Calculated properties

crystal, space group, theory, remark, result
FeMn, P4/mmm, DFT-PBEsol, doubtful, unit cell volume (Z = 1) 20.40 Å³; volume per atom 10.20 Å³
C15 V2Ta, -, DFT-PBE, -, unit cell volume (Z = 8) 362.8 Å³
Au11Sr3, Immm, r²SCAN+rVV10, -, unit-cell volume 611.8 Å³; number of atoms in the cell 28
GaCuMg6, I4/mmm, DFT-r2SCAN, -, unit-cell volume (16 atoms) 314.6 Å³
AlIn4N2Sb3, R3m, DFT (LDA), -, "volume of the unit cell (hexagonal axes, Z = 3) 728.2 Å³; volume per atom 24.27 Å³"
Ag4Ca4Te4I3Cl, Cm, SevenNet-l3i5+D3(BJ) (machine-learned potential), -, volume of the unit cell 972.0 Å³; number of formula units Z 2
ZrY4N5, Immm, DFT-r2SCAN, -, unit cell volume 280.0 Å³; number of atoms in the cell 20
BaFr2Cl4, I4/mmm, BLYP+SOC, -, volume of the unit cell 690.7 Å³; number of formula units Z 2
ZnCa, Fd-3m, DFT-r2SCAN, -, volume of the conventional unit cell (Z = 48) 2332 Å³; volume per atom 24.29 Å³
Pd2RbK3O4, Cm, DFT-PBEsol, -, cell volume (20 atoms) 326.3 Å³
In5P2As2Sb, Cm, optPBE-vdW, -, unit cell volume (20 atoms) 598.5 Å³; volume per atom 29.93 Å³
Tl2Al2Se3S, Pm, DFT-r2SCAN, -, cell volume 240.2 Å³; number of formula units Z 1
Re6VTa4Si, Amm2, DFT-r2SCAN, -, volume of the conventional unit cell (Z = 2) 369.3 Å³
Re2W2S7Se, P3m1, PBE+D3(BJ), -, cell volume V 208.5 Å³; number of atoms in the cell 12
InAlS3, R3c, DFT-PBEsol, -, unit cell volume (hexagonal axes) 577.5 Å³; number of atoms in the cell 30
CrK2RbF6, Fm-3m, r²SCAN+U, -, cell volume 720.8 Å³; number of atoms in the cell 40; volume per atom 18.02 Å³
CoLi3C4, Immm, DFT-HSE06, -, conventional cell volume (Z = 2) 161.1 Å³
CoTe, P6_3/mmc, DFT-r2SCAN, -, unit cell volume 68.92 Å³; number of atoms in the cell 4; volume per atom 17.23 Å³
Gd2OSe2, Pnma, MACE-MPA-0+D3(BJ) (machine-learned potential), -, unit cell volume 436.5 Å³; number of formula units Z 4
AuSrSF, Cmme, r²SCAN+rVV10, -, cell volume V (16 atoms) 309.0 Å³; volume per atom 19.31 Å³
Sn9Ge3O16, C222, DFT-r2SCAN, -, cell volume 851.5 Å³; number of formula units Z 2; volume per atom 15.21 Å³
NdCaKCl6, P-31c, r²SCAN+rVV10, -, volume of the conventional unit cell 566.1 Å³; number of formula units Z 2
LaCoGe, P213, DFT-r2SCAN, -, volume of the conventional unit cell (12 atoms) 247.6 Å³
VFr2As2, Ibam, r²SCAN+rVV10, -, volume of the conventional unit cell (Z = 4) 735.8 Å³; volume per atom 36.79 Å³